Simulation summary

r2SCAN gives PtCaSr2Ba (space group P4/mmm) a magnetisation of 0.016 T and a spin polarisation at Fermi level of -15 %.
r2SCAN+rVV10 gives USc3K3Te8 (space group R-3m) a magnetisation of 0.045 T.
r2SCAN predicts that Na2K2IO6 (space group C2/m) has a magnetisation of 0.067 T.
r2SCAN+rVV10 gives Ca6P3O (space group Cmc2_1) a magnetisation of 0.035 T and a spin polarisation at Fermi level of 28 %.
r2SCAN predicts that KTcS2O8 (space group R-3) has a magnetisation of 0.15 T.
r2SCAN gives Rh3Ni12Co (space group P4/mmm) a magnetisation of 0.94 T and a spin polarisation at Fermi level of -77 %.
r2SCAN+U predicts that Mn2P5O16 (space group P2/c) has a magnetisation of 0.27 T.
r2SCAN+rVV10 gives Ca6RhBi2 (space group P-62m) a magnetisation of 0.076 T and a spin polarisation at Fermi level of -62 %.
r2SCAN gives Cr5B2P (space group I4/mcm) a magnetisation of 0.59 T and a spin polarisation at Fermi level of 13 %.
r2SCAN+rVV10 gives AgSeO3 (space group P2_1/m) a magnetisation of 0.072 T and a spin polarisation at Fermi level of -69 %.
r2SCAN gives Mg3YCa2 (space group P4/mmm) a magnetisation of 0.022 T and a spin polarisation at Fermi level of -5 %.
r2SCAN+rVV10 gives PuYCsI6 (space group P312) a magnetisation of 0.16 T.
r2SCAN gives CoPuSb (space group F-43m) a magnetisation of 0.71 T.
r2SCAN predicts that AuNi6Fe2 (space group C2/m) has a magnetisation of 1.14 T and a spin polarisation at Fermi level of -62 %.
r2SCAN gives Ti5B2Sb (space group I4/mcm) a magnetisation of 0.24 T and a spin polarisation at Fermi level of -50 %.
r2SCAN gives PdIrSr6Ba2 (space group Fm-3m) a magnetisation of 0.041 T and a spin polarisation at Fermi level of -53 %.